Calculated properties

trigonal PtP2O6F2 (space group No. 147) (at 300 kelvin) was studied in r2SCAN+rVV10, where its lattice thermal conductivity along the a axis equals 10 W m⁻¹ K⁻¹, its lattice thermal conductivity κl in the b direction equals 10 W m⁻¹ K⁻¹ and its c-axis lattice thermal conductivity equals 1.6 W m⁻¹ K⁻¹. Within r2SCAN+rVV10, trigonal Si2Te3 (space group No. 162) (at 300 kelvin) is found to have a lattice thermal conductivity along the a axis of 4.5 W m⁻¹ K⁻¹, a lattice thermal conductivity κl in the b direction of 4.5 W m⁻¹ K⁻¹ and a c-axis lattice thermal conductivity of 0.99 W m⁻¹ K⁻¹. Within r2SCAN+U, tetragonal Ni2KRb2F7 (space group No. 139) (at 300 kelvin) is found to have a lattice thermal conductivity along the a axis of 3.1 W m⁻¹ K⁻¹, a lattice thermal conductivity κl in the b direction of 3.1 W m⁻¹ K⁻¹ and a c-axis lattice thermal conductivity of 1.5 W m⁻¹ K⁻¹. Within r2SCAN, weberite Pb2Sb2O7 (space group No. 46) (at 300 kelvin) is found to have a phonon thermal conductivity of 1.7 W m⁻¹ K⁻¹, a κL (isotopically pure) of 1.7 W m⁻¹ K⁻¹, a polycrystalline lattice thermal conductivity (100 nm grain size) of 1.4 W m⁻¹ K⁻¹, a phonon thermal diffusivity of 0.71 mm²/s, a ρc_v of 2.35 MJ/(m³ K) and a mode-heat-capacity-weighted average anharmonic linewidth as a percentage of frequency of 3.2. Within r2SCAN+U, orthorhombic GaFeZnO4 (space group No. 74) (at 600 kelvin) is found to have a lattice thermal conductivity along the a axis of 9.1 W m⁻¹ K⁻¹, a lattice thermal conductivity κl in the b direction of 9.0 W m⁻¹ K⁻¹ and a c-axis lattice thermal conductivity of 9.3 W m⁻¹ K⁻¹. rhombohedral ZnMgSeS (space group No. 160) (at 300 kelvin) was studied in r2SCAN, where its lattice thermal conductivity along the a axis equals 18 W m⁻¹ K⁻¹, its lattice thermal conductivity κl in the b direction equals 18 W m⁻¹ K⁻¹ and its c-axis lattice thermal conductivity equals 14 W m⁻¹ K⁻¹. Within r2SCAN, CaInF3 (space group R3m) (at 300 K) is found to have a lattice thermal conductivity along the a axis of 1.9 W m⁻¹ K⁻¹, a lattice thermal conductivity κl in the b direction of 1.9 W m⁻¹ K⁻¹ and a c-axis lattice thermal conductivity of 1.9 W m⁻¹ K⁻¹. Within r2SCAN+rVV10, Ba2CaGa2As4 (space group C2/m) (at 600 K) is found to have a lattice thermal conductivity along the a axis of 0.80 W m⁻¹ K⁻¹, a lattice thermal conductivity κl in the b direction of 1.5 W m⁻¹ K⁻¹ and a c-axis lattice thermal conductivity of 0.73 W m⁻¹ K⁻¹. Mg2MnN2 (space group C2/m) (at 600 K) was studied in r2SCAN, where its phonon thermal conductivity equals 6.3 W m⁻¹ K⁻¹, its κL (isotopically pure) equals 6.3 W m⁻¹ K⁻¹, its polycrystalline lattice thermal conductivity (100 nm grain size) equals 4.4 W m⁻¹ K⁻¹, its phonon thermal diffusivity equals 1.9 mm²/s, its ρc_v equals 3.25 MJ/(m³ K) and its mode-heat-capacity-weighted average anharmonic linewidth as a percentage of frequency equals 3.2. tetragonal MnEuSbF (space group No. 129) (at 300 kelvin) was studied in r2SCAN, where its lattice thermal conductivity along the a axis equals 4.2 W m⁻¹ K⁻¹, its lattice thermal conductivity κl in the b direction equals 4.2 W m⁻¹ K⁻¹ and its c-axis lattice thermal conductivity equals 3.0 W m⁻¹ K⁻¹. monoclinic NiLaTeO6 (space group No. 5) (at 600 kelvin) was studied in r2SCAN+U, where its phonon thermal conductivity equals 3.2 W m⁻¹ K⁻¹, its κL (isotopically pure) equals 3.2 W m⁻¹ K⁻¹, its polycrystalline lattice thermal conductivity (100 nm grain size) equals 2.7 W m⁻¹ K⁻¹, its phonon thermal diffusivity equals 1.1 mm²/s, its ρc_v equals 2.90 MJ/(m³ K) and its mode-heat-capacity-weighted average anharmonic linewidth as a percentage of frequency equals 3.3. Within r2SCAN, half-Heusler RuNbSb (at 600 kelvin) is found to have a phonon thermal conductivity of 11 W m⁻¹ K⁻¹, a κL (isotopically pure) of 11 W m⁻¹ K⁻¹, a polycrystalline lattice thermal conductivity (100 nm grain size) of 7.7 W m⁻¹ K⁻¹, a phonon thermal diffusivity of 5.4 mm²/s, a ρc_v of 2.09 MJ/(m³ K) and a mode-heat-capacity-weighted average anharmonic linewidth as a percentage of frequency of 0.75.